Compound  Space group  Theory  Discrepancy in energy of formation between the random-phase approximation and the exchange-correlation functional [eV/atom]
Cr2IrAl2B2  #65  derived from r2SCAN and from the RPA on formation and cohesion (on r2SCAN's orbitals)  0.02